With SCAN, we obtain for B2 VRu a conventional cell volume (Z = 1) of 26.59 Å³.
With PET-OMat-S+D3(BJ) (machine-learned potential), we obtain for CsPbBrCl<sub>2</sub> (space group P4/mmm) a conventional cell volume of 190.6 Å³ and a number of formula units Z of 1.
With DFT-PBE, we obtain for A15 Mo<sub>3</sub>Ga a conventional cell volume of 122.4 Å³ and a number of atoms in the cell of 8.
With r²SCAN+rVV10, we obtain for Th(CO<sub>3</sub>)(OH)<sub>2</sub> (space group P2<sub>1</sub>) a conventional cell volume of 171.5 Å³ and a number of atoms in the cell of 18.
Calculations on Si<sub>4</sub>Ge<sub>3</sub>C (space group P-43m) with HSE12s yield a conventional cell volume (Z = 1) of 143.5 Å³ and a volume per atom of 17.93 Å³.
Calculations on AgVF<sub>6</sub> (space group R-3) with DFT-r2SCAN yield a conventional cell volume (hexagonal axes) of 333.6 Å³ and a number of formula units Z of 3.
Calculations on SrNiBr<sub>6</sub> (space group R-3m) with PET-MAD-S 1.6 (machine-learned potential) yield a conventional cell volume (hexagonal axes) of 712.8 Å³ and a number of atoms in the cell of 24.
Calculations on YPd (space group Cmcm) with MACE-MPA-0 (machine-learned potential) yield a conventional cell volume (Z = 4) of 183.1 Å³ and a volume per atom of 22.89 Å³.